* AlScBi2O6 (space group P4/mmm): MACE-MPA-0 (machine-learned potential) unit cell volume (10 atoms) 123.6 Å³, volume per atom 12.36 Å³
* MgBaLiSbTe (space group Pnma): HSE06+D3 unit cell volume 565.4 Å³, number of formula units Z 4